DFT results

HfMgSb (P4/nmm) by rev-vdW-DF2 → conventional cell volume 135.7 Å³, number of formula units Z 2
Co<sub>3</sub>VZr<sub>2</sub> (R-3m) by r²SCAN → conventional cell volume (hexagonal axes) 253.4 Å³, number of atoms in the cell 18